[MEAM (force field)] Cr4Fe [C2/m] (remark: without LO-TO splitting): highest zone-center phonon = 276 cm-1